First-principles data

AgSbSe in C2/m, no. 12, (1 0 0)-oriented surface
functional: r2SCAN+rVV10
workfunction: 4.71 eV

KAuCdS2 in P2/c
functional: DFT (r2SCAN)
formation energy: -0.86 eV atom⁻¹

TbNbO₄ in C2/c, no. 15
functional: hybrid DFT (HSE06)
high-frequency dielectric constant ε∞: 4.26
real part of the refractive index: 2.06
birefringence Δn: 0.102
sub-bandgap reflectance: 0.121
optical polarizability: 9.26 Å³ per formula unit

Hf2Rh5As in Pbam
functional: DFT (r2SCAN)
Vzz at the Hf nucleus: -8.94 ×10²¹ V/m²
ηQ(Hf): 0.08
absolute value of the nuclear quadrupole coupling constant of hafnium: 728 MHz
highest Hf NQR frequency: 156 MHz
Vzz at the As nucleus: 9.07 ×10²¹ V/m²
ηQ(As): 0.37